Compound; Space group; Theory; Cell volume per atom [Å3/atom]
BaAu₅Ga₂; Pnma, no. 62; DFT (r2SCAN); 21